1. monoclinic Y<sub>8</sub>As<sub>4</sub>Se<sub>3</sub> (C2/m): r²SCAN+rVV10 formation enthalpy -1.82 eV per atom
2. YFe4Ge2 (Pnnm): DFT (r2SCAN) formation enthalpy -0.30 eV per atom